DFT results

Compound & Space group & System & Method & Result \\
\hline
gamma-molybdenum monocarbide & P$\bar{6}$m2 & +1% equibiaxial strain in (10$\bar{1}$0) & sX-LDA & mean density of states in a window of roughly ±0.2 eV centred on E$_F$ 0.180 states/eV per atom; average electron speed at the Fermi level 6.155 10⁵ m/s \\
orthorhombic Sn$_3$Co$_2$Mn & Cmmm & +1% equibiaxial strain in (100) & LDA & mean density of states in a window of roughly ±0.2 eV centred on E$_F$ 0.737 states/eV per atom; spin polarisation of the electronic states near the Fermi level -14.74 %; largest local magnetic moment (spin contribution) 2.605 Bohr magnetons \\